DFT results

| crystal | symmetry | functional | enthalpy of formation [eV per atom] |
|---|---|---|---|
| Ba2CuF6 | C2/m | DFT (r2SCAN) | -3.40 |